Compound, Symmetry, Theory, Heat capacity at constant pressure at 300 K by a learned potential [J/(mol K)]
Pd3Pb2S2, R-3m, "PET-OMAD, quasi-harmonic to first order, at constant pressure (on a structure that the potential relaxed and DFT didn't)", 169.4
La2Pd3Ge4, Cmcm, "a learned potential, quasi-harmonic to first order, at constant pressure, on a structure that the potential relaxed and DFT didn't", 221.4
Zr3Mo2Ge3B, P63/mcm, "a learned potential, quasi-harmonic to first order, at constant pressure, on a structure that the potential relaxed and DFT didn't", 202.5
LiHoThMg, F-43m, "PET-OMat, quasi-harmonic to first order, at constant pressure (on a structure that the potential relaxed and DFT didn't)", 94.8